Calculated properties

| compound | symmetry | case | functional | result |
|---|---|---|---|---|
| GaSr6N5 | P6_3/mcm | Ga 2p photoelectron line, reference: gallium, in space group 64 | DFT-r2SCAN | core-level binding energy referenced to the VBM 1115.82 eV; XPS binding energy shift -0.58 eV; initial-state BE shift -1.66 eV; final-state part of the XPS binding energy shift 1.07 eV |
| ilmenite-type zinc metastannate | R-3 | O 1s photoelectron line, reference: IrO2, in space group 136 | DFT-r2SCAN | core-level binding energy referenced to the VBM 528.26 eV; XPS binding energy shift -1.74 eV; initial-state BE shift -3.23 eV; final-state part of the XPS binding energy shift 1.48 eV |
| In7GeIrO8 | F-43m | Ge 3d5/2 core level | DFT-HSE06 | core-level binding energy referenced to the VBM 29.85 eV |
| Al5C3N | P63mc | Al 2p3/2 core level | DFT-HSE06 | core-level binding energy referenced to the VBM 72.60 eV |
| Ag2GeS3 | Cmc21 | Ag 3d core level, reference: silver, in space group 225 | DFT-r2SCAN | core-level binding energy referenced to the VBM 367.38 eV; XPS binding energy shift -0.92 eV; initial-state BE shift -1.79 eV; final-state part of the XPS binding energy shift 0.87 eV |
| YAlO3 (yttrium orthoaluminate) | Pnma | Y 3d5/2 photoelectron line | DFT-HSE06 | core-level binding energy referenced to the VBM 153.34 eV |
| gamma-tantalum oxynitride | - | Ta 4f photoelectron line, reference: tantalum, in space group 229 | DFT-r2SCAN | core-level binding energy referenced to the VBM 23.56 eV; XPS binding energy shift 1.96 eV; initial-state BE shift 0.57 eV; final-state part of the XPS binding energy shift 1.39 eV |
| Mg3Nb6O11 | P-3m1 | O 1s core level | DFT-HSE06 | core-level binding energy referenced to the VBM 529.68 eV |
| ilmenite NiTiO3 | R-3 | Ti 2p core level, reference: titanium, in space group 194 | DFT-r2SCAN | core-level binding energy referenced to the VBM 455.43 eV; XPS binding energy shift 1.63 eV; initial-state BE shift 0.15 eV; final-state part of the XPS binding energy shift 1.48 eV |
| rhombohedral Sb2Te3 | R-3m | Sb 3d5/2 core level | DFT-HSE06 | core-level binding energy referenced to the VBM 526.16 eV |
| Ca3WO6 (tricalcium tungstate) | P2_1/c | Ca 2p photoelectron line, reference: calcium, in space group 225 | DFT-r2SCAN | core-level binding energy referenced to the VBM 343.74 eV; XPS binding energy shift -2.46 eV; initial-state BE shift -4.96 eV; final-state part of the XPS binding energy shift 2.50 eV |